First-principles data

Calculations on cubic Cs2Po in No. 225 with r2SCAN+rVV10 yield a vibrational entropy (50 K) of 62.7 J/(mol K), a vibrational entropy (100 K) of 109.8 J/(mol K), a vibrational entropy (200 K) of 160.5 J/(mol K), a vibrational entropy (298 K) of 190.2 J/(mol K), a vibrational entropy (600 K) of 242.4 J/(mol K) and a vibrational entropy (1000 K) of 280.5 J/(mol K). With r2SCAN+rVV10, we obtain for tetragonal ordered MgTe0.2Se0.8 in No. 119 a vibrational entropy (50 K) of 9.0 J/(mol K), a vibrational entropy (100 K) of 24.0 J/(mol K), a vibrational entropy (200 K) of 48.8 J/(mol K), a vibrational entropy (298 K) of 66.6 J/(mol K), a vibrational entropy (600 K) of 100.0 J/(mol K) and a vibrational entropy (1000 K) of 125.0 J/(mol K). With r2SCAN meta-GGA, we obtain for tetragonal CoCuAs in No. 129 an energy above hull of 97 meV/atom, a cohesive energy of 3.87 eV/atom, a states at Fermi level of 0.61 per eV per atom, an unenhanced Sommerfeld coefficient of 4.32 mJ/(mol K²) and a density of 8.35 g/cm³. With PBEsol+DMFT, we obtain for rhombohedral CsNiS2 in No. 166 an electronic heat capacity coefficient γ of 21.328 mJ/(mol K²).